Computed values

Calculations on Ir₄ZnB₃(011) surface (Pmmm, orthorhombic) (terminated by Ir over B, Ir, B, Ir and B) with r2SCAN yield a work function of 4.9 eV.
Calculations on Nb(110) on Nb₂O₅(100) with r2SCAN+rVV10 with HSE06 band edges yield an electron barrier of 0.18 eV.
With r2SCAN, we obtain for Mg₂(BO₃)F (R3̄c, rhombohedral) a nearest neighbours (B–O) of 1.38 Å and a nearest neighbours (Mg–F) of 1.87 Å.
Calculations on La₃CuGe₃ (Imm2, orthorhombic) (-3% equibiaxial strain in (001), other strain components zero) with PBEsol yield a lowest optical phonon at the zone centre (negative if imaginary) of 53.36 cm⁻¹.
With r2SCAN with spin–orbit coupling, we obtain for TlPb₂AlF₈ (P1̄, triclinic) a valence spin splitting of 0.00 meV, a valence spin splitting coefficient α of 0.00 eV Å, a conduction spin splitting of 0.00 meV and a conduction spin splitting coefficient α of 0.00 eV Å.
With HSE06, we obtain for substitutional ruthenium on the aluminum site in amorphous O₀.₆₂₅Al₀.₂₅Hf₀.₁₂₅ (remark: this method missed its lab check; a learned potential made the glass) a standard deviation over sites of the vertical level above valence band (charge -1 to 0) of 0.35 eV.
With r2SCAN+rVV10, we obtain for ZnSn₃Sb₄ (R3m, rhombohedral) a states at Fermi level with spin-orbit coupling of 0.17 per eV per atom.
Calculations on YbPdGa (Pnma) with r2SCAN yield an elastic constant (C44) of 40.5 GPa, an elastic constant (C55) of 24.7 GPa and an elastic constant (C66) of 13.3 GPa.
Calculations on Zr3Bi on amorphous SiO2 with r2SCAN with HSE06 band edges (remark: a learned potential made the glass; doubtful) yield a hole barrier of 5.147 eV.
Calculations on Nb₄Ru₅Zn (P4/mmm, tetragonal) with r2SCAN yield a field gradient Vzz (Zn) of -2.22 ×10²¹ V/m², a field gradient's asymmetry (Zn) of 0.00, a quadrupole coupling size (Zn) of 6.54 MHz and a highest NQR line (Zn) of 1.96 MHz.
With r2SCAN, we obtain for CrAg (P4/mmm, tetragonal) a calculated band gap of 0.0 eV.
With r2SCAN, we obtain for K₂Ni₃Se₄ (Fddd, orthorhombic) a nearest neighbours (Ni–Se) of 2.32 Å and a nearest neighbours (K–Se) of 3.48 Å.